Simulation summary

| Formula | Space group | Method | Result |
|---|---|---|---|
| monoclinic CsOTl | C2/m, monoclinic | r²SCAN+rVV10 shifted to the HSE06 gap | computed onset above band gap 0.46 eV; onset of direct absorption at 10 per μm 3.23 eV; direct absorption at 589 nm 0.00 per μm; efficiency of an ideal solar cell 0.5 μm thick by direct absorption 7.3 % |
| orthorhombic BrH3Pb | Cmc21, orthorhombic | HSE06+D3 | density 4.745 g/cm³; mean distance to the nearest neighbour 1.953 Å; lattice constant a 7.830 Å; lattice constant b 5.892 Å; lattice constant c 8.803 Å; mean distance from the Pb site to its 3 nearest neighbours 1.730 Å |
| CuAl2S4 | I-42m | DFT-r2SCAN | site moments (Cu) 0.34 μB; site moments (S) 0.11 μB |
| orthorhombic CV2 | Pnma, orthorhombic | DFT-r2SCAN | unscreened plasma energy of free electrons 2.08 eV; least unscreened plasma energy over polarisations 2.01 eV; lowest plasmon 12.84 eV; sunlight absorbed by an opaque piece 41 %; daylight through a 10 nm film 17 %; width of hyperbolic range 0.00 eV |